Q: What does DFT (r2SCAN) give for Ca6La6O24B7F3 (P-6)?
A: The calculated density is 4.56 g/cc and the cohesive energy Ec is 6.64 eV per atom.

Task: estimate the DFT (PBE) result for Mo2HfCN2 (P-3m1) (in the HfNb2CN2 lattice).
Answer: calculated band gap Eg 0.0 eV

Q: What does r²SCAN+rVV10 give for Rb2HgGeTe4 (I-42m)?
A: The shear elastic modulus is 11 GPa and the elastic modulus (E) is 27 GPa.

Q: What does EAM (force field) give for Mo2W3 (R-3m)?
A: The atomic volume is 16 A^3/atom.

Task: estimate the r²SCAN+rVV10 result for Ta2SnBa3O9 (P63/m).
Answer: calculated density 7.11 g/cc, decomposition energy ΔEd (compound minus competing phases) 143 meV/atom and cohesive energy Ec 6.49 eV per atom

Task: estimate the hybrid DFT (HSE06) result for BiLaOSe2 (P4/nmm).
Answer: calculated minimum direct band gap 1.02 eV

Q: What does PBEsol+DMFT at 600 K with a fixed double counting, paramagnetic give for Co2SrH6 (P4/mmm) (double counting: fixed, kelvin: 600)?
A: The DMFT bandgap Eg in the PM phase is 0.0 eV, the m*/m_band (DMFT) is 2.4, the γ_DMFT per f.u. is 14.8 mJ/(mol K²), the largest long-lived local moment along one axis in paramagnetic DMFT is 0.5 μ_B and the largest equal-time local moment ⟨m_z²⟩^(1/2) from dynamical mean-field theory (DMFT) is 1.34 μ_B.

Task: estimate the DFT-LDA result for RuWSi (F-43m) (remark: without LO-TO splitting).
Answer: highest-frequency Γ mode without LO–TO splitting 322 1/cm

Q: What does DFT (r2SCAN) give for Ga2Fe2SiN5 (C2)?
A: The calculated density is 5.32 g/cc, the decomposition energy ΔEd (compound minus competing phases) is 72 meV/atom, the cohesive energy Ec is 4.90 eV per atom and the density of states at the Fermi level is 0.71 per eV per atom.

Task: estimate the DFT (PBE) result for HgRbOBr (Pmma).
Answer: calculated density 4.65 g/cc, decomposition energy ΔEd (compound minus competing phases) 11 meV/atom and cohesive energy Ec 2.39 eV per atom

Q: What does r²SCAN+rVV10 give for KHTe (R3m)?
A: The atomic volume is 30 A^3/atom.

Q: What does DFT (PBEsol) give for BGaP2 (P-4m2) (remark: doubtful: the gap is so narrow that the bands may be inverted)?
A: The harmonic average of the effective mass of holes over crystal directions is 0.238 m₀.